Q: What does r²SCAN give for RbBe₂F₅ in C2, #5?
A: The average on-site force constant of Rb is 34 N/m, the average on-site force constant of Be is 310 N/m and the average on-site force constant of F is 164 N/m.

Task: estimate the r²SCAN result for Cu₂(PO₄)F in C2/c, #15.
Answer: average on-site force constant of Cu 179 N/m, average on-site force constant of P 963 N/m, average on-site force constant of O 345 N/m and average on-site force constant of F 104 N/m

Q: What does r2SCAN+rVV10 give for europium(II) bromide in P4/n, #85?
A: The average on-site force constant of Eu is 65 N/m and the average on-site force constant of Br is 53 N/m.

Q: What does r2SCAN+rVV10 give for AgCdGaTe₃ in Cm, #8?
A: The average on-site force constant of Ag is 55 N/m, the average on-site force constant of Cd is 78 N/m, the average on-site force constant of Ga is 117 N/m and the average on-site force constant of Te is 114 N/m.

Task: estimate the r2SCAN+rVV10 result for CH₂HgN₅ in P2₁/c, #14.
Answer: average on-site force constant of Hg 134 N/m, average on-site force constant of C 878 N/m, average on-site force constant of N 633 N/m and average on-site force constant of H 261 N/m

Task: estimate the r²SCAN result for Mg₈B₅N₁₀I in Imma, #74.
Answer: average on-site force constant of Mg 170 N/m, average on-site force constant of B 602 N/m, average on-site force constant of N 418 N/m and average on-site force constant of I 39 N/m

Q: What does r²SCAN give for Rb2Gd4Cu4S9 in C2/m?
A: The average on-site force constant of Rb is 40 N/m, the average on-site force constant of Gd is 135 N/m, the average on-site force constant of Cu is 48 N/m and the average on-site force constant of S is 111 N/m.

Q: What does r2SCAN+rVV10 give for Tl₂PdCl₄ in P4/mmm, #123?
A: The average on-site force constant of Tl is 27 N/m, the average on-site force constant of Pd is 223 N/m and the average on-site force constant of Cl is 76 N/m.